DFT results

1. Ag3Au6Zn (P2_1/m): r²SCAN shortest Au–Zn bond length 2.73 angstrom, minimum Au–Au interatomic distance 2.83 angstrom, shortest Ag–Au bond length 2.86 angstrom